Simulation summary

Task: estimate the HSE06 result for MoTiBa2O6 in I4/mmm.
Answer: computed band gap 0.47 eV